DFT results

Calculations on Ni4CoNb3Si4 (No. 6) with DFT-PBEsol yield a cell volume V (Z = 1) of 152.1 Å³.
Calculations on SnS2 (No. 61) with DFT (r2SCAN) yield a unit-cell volume (Z = 8) of 526.0 Å³.
With PET-OMAD-S (machine-learned potential), we obtain for AlCu (No. 221) a cell volume V (Z = 1) of 25.81 Å³.
Calculations on AuLu2LiO4 (No. 160) with hybrid DFT (HSE06) yield a unit cell volume (hexagonal axes) of 339.8 Å³ and a number of formula units Z of 3.
Calculations on OsRuRe2 (No. 44) with DFT (r2SCAN) yield a conventional cell volume (Z = 2) of 113.6 Å³.
With r2SCAN+rVV10, we obtain for RbCs2Cl3 (No. 164) a unit cell volume (Z = 1) of 235.4 Å³.
Calculations on Al3NiGd (No. 62) with PBE+U yield a unit cell volume (20 atoms) of 356.6 Å³.
Calculations on AlCu5O3S (No. 29) with r2SCAN+rVV10 yield a unit-cell volume of 931.2 Å³, a number of atoms in the cell of 80 and a volume per atom of 11.64 Å³.
With DFT (r2SCAN), we obtain for MoWTa3 (No. 12) a unit-cell volume of 340.0 Å³ and a number of atoms in the cell of 20.
With DFT (r2SCAN), we obtain for ReIr2O6 (No. 136) a unit-cell volume (18 atoms) of 194.2 Å³.
With DFT-PBE, we obtain for Mg2SSe (No. 216) a unit-cell volume (64 atoms) of 1595 Å³ and a volume per atom of 24.91 Å³.
Calculations on SnHfGeSiO8 (Pm) with MACE-MPA-0+D3(BJ) (machine-learned potential) yield a unit-cell volume (Z = 1) of 126.3 Å³.